DFT results

Rb₃NiH₆ in No. 225
functional: PET-OMat-S (machine-learned potential)
V/N: 16.5 A^3/atom